| Compound | Space group | System | Functional | Remark | Result |
|---|---|---|---|---|---|
| BaMgPd | Pnma | - | r2SCAN | - | Mg NQCC (absolute value) 3.50 MHz; Mg NQR frequency ν_NQR (highest line) 1.05 MHz; Vzz at the Pd nucleus -5.69 ×10²¹ V/m²; Pd quadrupolar asymmetry parameter ηQ 0.88; Pd NQCC (absolute value) 90.8 MHz; Pd NQR frequency ν_NQR (highest line) 24.5 MHz |
| CuMg2GaS4 | I-42m | substitutional Zn impurity at the Cu site, in the growth that favours it most | r2SCAN with HSE06 band edges | further charges may be stable | formation energy (charge +1, Fermi level at VBM) -1.29 eV; formation energy (charge -1, Fermi level at VBM) 4.45 eV |
| dehydroxylated pyrophyllite (Al2Si4O11) | P-1 | V on Si's site | r2SCAN+rVV10, against HSE06's band edges | - | donor level below the CBM 4.39 eV; acceptor CTL w.r.t. VBM 3.59 eV; deepest defect level measured from the nearest band edge 2.53 eV |
| cubic Laves phase CeNi2 | - | neutral missing Ni atom, Ni-rich | r2SCAN | - | formation energy before relaxation 1.83 eV; net moment change 0.0 μB |
| Tb3Cu3Sb4 | I-43d | substitutional C impurity at the Sb site, in the growth that favours it most | r2SCAN with HSE06 band edges | - | formation energy with the Fermi level at midgap 4.38 eV |
| Hf2ZrNi4Sb4 | I-42m | - | r2SCAN | - | constant-volume specific heat capacity at 298 K 0.221 J/(g K) |
| Ag2GaAlO4 | P-3m1 | - | r2SCAN | - | basal-plane hole effective mass 1.8 m_e; mh* along c 3.2 m_e |
| Ba4PdTeI2 | P2/m | - | r2SCAN+rVV10 | - | DOS at EF 0.51 per eV per atom |
| ordered Hg0.5Cd0.5Te0.5Se0.5 | R3m | temperature: 300, bands: hse06, doping: 20 | r2SCAN's bands fitted to HSE06's (with spin-orbit coupling) | - | bandgap of the input band structure (HSE06 with spin-orbit coupling, negative if the bands overlap) 0.06 eV |
| Ag7Zn3Al2 | P-1 | - | r2SCAN | - | E_f 0.01 eV per atom |
| BaUZrO6 | P-31c | - | r2SCAN + SOC | - | spin-orbit-induced spin splitting in the valence band 0.00 meV; valence-band spin-splitting strength αv 0.00 eV Å; spin splitting ΔCB 0.00 meV; linear spin-splitting coefficient of the conduction band 0.00 eV Å |
| Pt4PdNi5 | P4/mmm | - | PBEsol+DMFT | - | maximum long-time d-shell magnetic moment in the paramagnetic phase 0.399 μB; max. d-shell μ_inst 1.070 μB; mass enhancement m*/m 1.710 |
| CdSiAs0.5P1.5 | I-42d | disordered solid solution | r2SCAN | - | mixing enthalpy 4.0 meV/atom; symmetric Margules parameter W 0.043 eV per shared site; density 4.26 g cm⁻³; excess volume relative to Vegard's law -0.1 % |
| CaAl2Te4 | Cccm | - | r2SCAN+rVV10 shifted to the HSE06 gap | - | calculated energy difference ΔE (absorption onset minus band gap) 0.98 eV; direct absorption onset at α = 10 μm⁻¹ 3.36 eV; direct-transition absorption coefficient α(589 nm) 0.00 per μm; ideal solar cell efficiency for a 0.5 μm thick absorber with direct absorption only 3.0 % |
| SrAu5In | I-4m2 | - | r2SCAN | - | L* 86; a* coordinate in CIELAB color space -3; CIELAB b* 9; chroma (C*ab) 9 |
| CaSn2F6 | P-1 | - | r2SCAN+rVV10 and r2SCAN | - | Fröhlich α (electrons) 5.02; electron-polaron binding energy Eb 232 meV; hole Fröhlich coupling constant 6.26; mean polar LO phonon energy 43 meV |
| Sr4MgCdP2As2 | Pm | - | PBEsol | - | lowest ω_opt(Γ) (< 0 if imaginary) 52.62 cm^-1 |
| Y3ScO6 | R-3 | - | the study of doping limits (r2SCAN, against HSE06's band edges) | - | p-type Fermi level limit above Ev 0.77 eV |
| AcCuMgSe3 | P21/m | - | r2SCAN | - | Mg NQCC (absolute value) 3.20 MHz; Mg NQR frequency ν_NQR (highest line) 0.940 MHz; Vzz at the Ac nucleus 12.5 ×10²¹ V/m²; Ac quadrupolar asymmetry parameter ηQ 0.42 |
| C4H10Co2Cs2O12P4 | P21/c | - | r2SCAN+rVV10 | - | number of electrons in occupied 2p states per C atom 3.2; C 2p-band center vs. VBM (occupied states) -5.60 eV; number of electrons in occupied 3p states per P atom 1.2; P 3p-band center vs. VBM (occupied states) -6.53 eV; number of electrons in occupied 2p states per O atom 5.1; O 2p-band center vs. VBM (occupied states) -4.49 eV |
| Zn2P2O7 | P-1 | - | r2SCAN | - | bulk modulus B 92 GPa |
| Ta2Rh2GaSb | I-42d | - | r2SCAN | - | Vzz at the Ta nucleus 6.09 ×10²¹ V/m²; Ta quadrupolar asymmetry parameter ηQ 0.97; Ta NQCC (absolute value) 466 MHz; Ta NQR frequency ν_NQR (highest line) 89.8 MHz; Vzz at the Rh nucleus -4.93 ×10²¹ V/m²; Rh quadrupolar asymmetry parameter ηQ 0.99 |
| NaCu3MnS4 | P-43m | - | r2SCAN | - | net magnetization 0.20 T; spin polarisation at the Fermi level 100 % |
| BaSrCdSbP | Cmc21 | - | r2SCAN+rVV10 | - | mean Bader charge on barium atoms 1.33 e; mean Bader charge on strontium atoms 1.39 e; mean Bader charge on cadmium atoms 0.24 e; mean Bader charge on antimony atoms -1.47 e; mean Bader charge on phosphorus atoms -1.49 e |
| BiAt3 | R-3 | - | vdW-DF2 | - | Voigt–Reuss–Hill shear modulus 4.83 GPa; VRH-averaged elastic modulus E 12.42 GPa; elastic stiffness coefficient c11 18.48 GPa; elastic stiffness coefficient c12 6.49 GPa; elastic stiffness coefficient c13 5.66 GPa |
| ordered BaSe0.25S0.75 | P2/m | - | r2SCAN+rVV10 | - | mean atoms-in-molecules (AIM) basin volume for Ba 28.7 Å³; mean atoms-in-molecules (AIM) basin volume for Se 40.0 Å³; mean atoms-in-molecules (AIM) basin volume for S 36.3 Å³ |
| Mn2(PO4)3 | R-3 | - | r2SCAN+U | - | shear elastic modulus 48 GPa |
| SrAu4GaAl8 | P4mm | - | r2SCAN | - | λ at the reflectance dip 540 nm; R at the reflectance dip 32 % |
| Zr3Pb | Pm-3m | - | r2SCAN+rVV10 | - | magnetization M 0.00 μB per atom |
| Pt15Zn4Sn | P4/mmm | - | r2SCAN | - | unscreened free-carrier plasma energy ħω_p 4.26 eV; minimum unscreened ħω_p over polarizations 3.05 eV; lowest plasmon energy 23.94 eV; quasi-static Q_LSPR (−ε1/ε2) at 633 nm 0.16; total solar absorptance of an opaque surface 34 %; T_vis of a 10 nm film 14 % |
| ZnAlON | Pmc21 | - | DD-r2SCANH with spin-orbit coupling | - | calculated electronic band gap 4.40 eV |
| Al8NP7 | P-4m2 | - | PBEsol | - | atomic volume 18.8 Å^3/atom |